Simulation summary

Calculations on the (010) CuCaLiSiS4 surface [Pc] with DFT-r2SCAN yield a γ_surf of 0.27 J m-2.
With DFT-PBEsol, we obtain for PtScSi [I41md] (constrained to the GdPtSi lattice) an average distance from each atom to its closest neighbor of 2.614 Å and a mean distance between the scandium site and the 12 closest atoms of 3.133 Å.
Calculations on Sc4CBi2N [P-3m1] with DFT-r2SCAN yield an interband contribution to ε2 at 0.5 eV of 41, an interband contribution to ε2 at 0.75 eV of 40, an interband contribution to ε2 at 1 eV of 33, an interband contribution to ε2 at 1.25 eV of 25, an interband contribution to ε2 at 1.5 eV of 14 and an interband contribution to ε2 at 2 eV of 12.
With r2SCAN shifted to the HSE06 gap, we obtain for NaSrCuF6 [P312] an absorption threshold for vertical transitions at α = 1 μm⁻¹ of 4.35 eV, a computed onset–gap separation (E_onset − E_gap) of 0.01 eV, an absorption threshold for vertical transitions at α = 10 μm⁻¹ of 4.41 eV, a direct optical absorption coefficient α at λ = 589 nm of 0.00 per μm and a theoretical maximum power conversion efficiency of a 0.5 μm thick solar cell from direct absorption of 0.0 %.
With DFT-r2SCAN, we obtain for α-thorium disilicide an interband contribution to ε2 at 0.5 eV of 101, an interband contribution to ε2 at 0.75 eV of 64, an interband contribution to ε2 at 1 eV of 45, an interband contribution to ε2 at 1.25 eV of 30, an interband contribution to ε2 at 1.5 eV of 32 and an interband contribution to ε2 at 2 eV of 16.
Calculations on a neutral P antisite on the In site (site 1 of 2) in GaIn2P3 [Pmn21] (24-atom supercell, referenced to the pure elements) with DFT (LDA) (remark: doubtful: it includes the strain energy of another functional's geometry) yield an E_f of 2.24 eV.
Calculations on BeTe [F-43m] with HSE06, with r2SCAN's spin-orbit correction yield a computed bandgap of the photodiode absorber of 2.38 eV.
Calculations on electrons in Zn2Ca2P3 [C2/m] with r2SCAN + SOC (remark: The undoped crystal's own electrons and holes change the coefficient by 10 μV/K or more up to 10¹⁸ per cm³ at 600 K and up to 10¹⁹ at 900 K, and the second set's often at heavier doping and lower temperature too. Those values hang on the gap, and on giving electrons and holes the same relaxation time. r2SCAN usually makes a gap too narrow. HSE06 gives these bands a gap of 0.98 eV) yield a thermopower at 300 K for a doping level of 1e+18 cm⁻³ of -512 μV/K, a thermopower at 300 K for a doping level of 1e+19 cm⁻³ of -316 μV/K, a thermopower at 300 K for a doping level of 1e+20 cm⁻³ of -131 μV/K and a thermopower at 300 K for a doping level of 1e+21 cm⁻³ of -11 μV/K.
Calculations on Ag2CaGe [R-3m] with PET-OMAD-S (machine-learned potential) yield a bulk modulus of 48 GPa.
Calculations on titanium(III) oxyfluoride [P2/m] with r2SCAN+U yield a magnetization M of 0.00 Bohr magnetons per atom.
With r2SCAN+rVV10, we obtain for the (001) Ti3InS6 surface [C2/m] a γ_surf of 0.25 J m-2.
With DFT-r2SCAN, we obtain for CaLa2Rh [R-3m] an electric field gradient Vzz at Ca of 0.34 ×10²¹ V/m², a (Vxx − Vyy)/Vzz at the Ca site of 0.00, an absolute value of the nuclear quadrupole coupling constant of calcium of 0.339 MHz, a highest Ca NQR frequency of 0.073 MHz, an electric field gradient Vzz at La of -0.39 ×10²¹ V/m² and a (Vxx − Vyy)/Vzz at the La site of 0.00.
With HISS, we obtain for a (100) film of Bi2CaF8 (approximately 8 Å thick, indexed in the ordered unit cell, with H on the outermost F sites) a computed direct gap Eg,dir of 4.684 eV.
Calculations on Rh5IrPd2 [I4/mmm] with DFT-r2SCAN yield a formation energy from the elements of 0.03 eV/atom.
With DFT-HSE06, we obtain for substitutional N on the Se site in HgBaSe2 [Pmc21] (Wyckoff 2b, (x, y, z) = (0.5, 0.02, 0.28)) a trap level Et − Ev (2+/+) of 0.39 eV, a trap depth Ec − Et (2+/+) of 1.17 eV, a trap level Et − Ev (+/-) of 0.89 eV and a trap depth Ec − Et (+/-) of 0.67 eV.
With r2SCAN+rVV10, we obtain for AuSb4Te7 [P-3m1] a minimum gold–tellurium bond distance d_min of 2.90 Å and a minimum antimony–tellurium bond distance d_min of 3.00 Å.
Calculations on YRu6P4 [P-6m2] with DFT-r2SCAN yield an Y-4d N(EF) per eV per Y atom of 0.23, a Ru-4d N(EF) per eV per Ru atom of 0.52 and a P-3p N(EF) per eV per P atom of 0.13.
With MGGAC, we obtain for CrBiBr6 [C2] a magnetization M of 0.38 Bohr magnetons per atom.
Calculations on FeMnGe [P63/mmc] with DFT-r2SCAN (remark: doubtful) yield a volume per atom of 13.3 Å^3/atom.
Calculations on TiCu2Ag2S4 [I-42m] with DFT-r2SCAN (remark: signs depend on the cell's orientation) yield a piezoelectric constant d14 of -19.7 pC/N and a piezoelectric constant d36 of -1.9 pC/N.
Calculations on TaTlF6 [R-3] with DD-PBE0 yield a computed direct gap Eg,dir of 9.055 eV.
Calculations on NiCo6In [P4/mmm] with DFT-PBEsol yield a volume per atom of 11.5 Å^3/atom.
Calculations on CoNiTe4 [P2/m] with r2SCAN+rVV10 yield an unscreened Drude ħω_p of 3.98 eV, a lowest of the three principal unscreened plasma energies of 2.93 eV, a lowest-energy plasmon of 18.78 eV, a −ε1/ε2 at 633 nm of 0.16, a solar energy absorption of an opaque layer of 42 % and a daylight transmittance of a 10 nm film of 25 %.
Calculations on Ta3CuAl2 [P2/m] with DFT-r2SCAN yield a volume per atom of 16.0 Å^3/atom.
Calculations on Hf4InC2Bi [P-6m2] with DFT-r2SCAN yield a Hf-5d N(EF) per eV per Hf atom of 0.32, an In-5s N(EF) per eV per In atom of 0.022, an In-5p N(EF) per eV per In atom of 0.079, a C-2p N(EF) per eV per C atom of 0.035, a Bi-6s N(EF) per eV per Bi atom of 0.017 and a Bi-6p N(EF) per eV per Bi atom of 0.38.
Calculations on electrons in Ti4AlN3 MAX phase with HSE06 + SOC yield a thermopower at 900 K for a doping level of 1e+18 cm⁻³ of -33 μV/K, a thermopower at 900 K for a doping level of 1e+19 cm⁻³ of -33 μV/K, a thermopower at 900 K for a doping level of 1e+20 cm⁻³ of -35 μV/K and a thermopower at 900 K for a doping level of 1e+21 cm⁻³ of -53 μV/K.
With GW (G₀W₀@r2SCAN), we obtain for CuErS2 [Pnma] a quasi-particle pole strength at the valence band top of 0.72 and a quasiparticle residue at the bottom of the conduction band of 0.79.
Calculations on RuTa2KSe3 [P21/m] with DFT-r2SCAN yield an intraband plasma frequency for a-axis polarisation of 0.28 eV, an ωp (E ∥ b) of 2.93 eV, an ωp,c of 0.29 eV and a plasma energy ratio ħω_p(highest)/ħω_p(middle) from the r2SCAN meta-GGA of 9.8.
Calculations on Cs2TlAcCl6 [P21/c] with r2SCAN+rVV10 yield an electric field gradient Vzz at Ac of 3.06 ×10²¹ V/m² and a (Vxx − Vyy)/Vzz at the Ac site of 0.47.
With HLE16, we obtain for the (110) surface of VMnAl2 [F-43m] (8.3 Å film) a magnetization M of 1.90 Bohr magnetons per atom.
With r2SCAN+rVV10, we obtain for C16H14Cu2I2N4S2 [P21/c] a conduction-band effective mass of 3.80 m_e.
Calculations on SnZn2GeP4 [I-4] with r2SCAN+rVV10 yield a volume per atom of 21.0 Å^3/atom.